Computed values

AgMoAsO₆ [P3̄1c] was studied in r2SCAN shifted to the HSE06 gap, where its refractive index at long wavelengths equals 2.50, its electronic permittivity equals 6.27, its refractive index at 589 nm equals 2.74, its birefringence at long wavelengths equals 0.175, its birefringence at 589 nm equals 0.116 and its onset of direct absorption at 1 per μm equals 1.29 eV.

Within r2SCAN, CaCuAu₄Zn₂ [R3̄m] is found to have a colour CIELAB (L*) of 89, a colour CIELAB (a*) of 1, a colour CIELAB (b*) of 8 and a colour CIELAB (C*) of 8.